DFT results

| Formula | Space group | System | Theory | Mean width of the phonons, as a share of their frequency, at 300 K by the Boltzmann equation in r2SCAN+U [%] | Share of the lattice thermal conductivity that is tunnelling between modes at 300 K by the Boltzmann equation in r2SCAN+U [%] |
|---|---|---|---|---|---|
| Ag4NiMnAl2O8 | P2/m, No. 10 | temperature: 300 | Boltzmann equation in r2SCAN+U | 0.87 | 1.67 |